{"formula": "Ti2Ni2AlBi", "sg": "I-42d, #122", "case": "aluminum vacancy, at the defect's most favorable μ limit", "xc": "r²SCAN with HSE06 band edges", "formation energy with Fermi level in mid gap [eV]": 3.55}